Crystal; Symmetry; Method; Result
Co3IrSi4; No. 146; PET-OMat-S (machine-learned potential); "volume of the conventional unit cell (hexagonal axes) 279.0 Å³; number of formula units Z 3; volume per atom 11.63 Å³"
GaScAl3N5; P1; PBEsol; "unit cell volume 113.5 Å³; number of atoms in the cell 10"
Li5Sc4NbRh4CdSn5; No. 8; r2SCANh; "unit cell volume (Z = 2) 673.6 Å³; volume per atom 16.84 Å³"
CuNb3O8; No. 14; r2SCAN; unit cell volume (48 atoms) 554.9 Å³
OsIr7; Fm-3m; r2SCAN+rVV10; "unit cell volume (Z = 4) 449.7 Å³; volume per atom 14.05 Å³"
LaYAg2Te4; P21; r2SCAN; "conventional cell volume 505.9 Å³; number of formula units Z 2"
GaSnO3; No. 162; r2SCAN; "cell volume 146.9 Å³; number of formula units Z 2; volume per atom 14.69 Å³"
wurtzite ZnO; P63mc; PBE+D3(BJ); "unit cell volume 48.22 Å³; number of formula units Z 2"
Ti6Nb7Mo3Cu2; No. 99; r2SCAN; unit cell volume (Z = 1) 295.9 Å³
Ti3MoN4; No. 166; GFN1-xTB (tight binding); "unit-cell volume (hexagonal axes) 232.3 Å³; number of formula units Z 3"
BaSrPb; No. 62; r2SCAN+rVV10; "volume of the conventional unit cell (12 atoms) 497.9 Å³; volume per atom 41.49 Å³"
Ti2Pd2Zn2InAl; No. 115; r2SCAN; "unit cell volume 124.9 Å³; number of formula units Z 1"
Li2CdSiSeTe3; No. 8; SevenNet-l3i5 (machine-learned potential); "unit cell volume 467.9 Å³; number of formula units Z 2"
CrF2; No. 14; r2SCAN+U; "conventional cell volume 78.36 Å³; number of atoms in the cell 6"
RhPt5Pd4; No. 123; PBEsol; "cell volume V (10 atoms) 146.5 Å³; volume per atom 14.65 Å³"
orthorhombic InS; No. 58; PBEsol+D3; "cell volume V 179.7 Å³; number of atoms in the cell 8; volume per atom 22.46 Å³"
BiRuF7; No. 12; r2SCAN+rVV10; volume of the unit cell (36 atoms) 464.4 Å³
Mg3Rh4Cd; No. 166; r2SCAN; "conventional cell volume (hexagonal axes) 363.8 Å³; number of formula units Z 3"
Ti4Cr; No. 87; AM05; "volume of the unit cell 153.8 Å³; number of atoms in the cell 10; volume per atom 15.38 Å³"
Fe3Co6Ni2Pd4; No. 1; EAM (force field); "unit-cell volume 185.4 Å³; number of formula units Z 1"
hexagonal U2N3; -; LDA; conventional cell volume (5 atoms) 64.44 Å³
ZrBrClI2; No. 5; rev-vdW-DF2; volume of the unit cell (Z = 4) 708.8 Å³
SnSiO4; C2; PBE; cell volume V (24 atoms) 467.1 Å³
CoSb6Te2; No. 189; r2SCAN; "conventional cell volume (9 atoms) 244.1 Å³; volume per atom 27.12 Å³"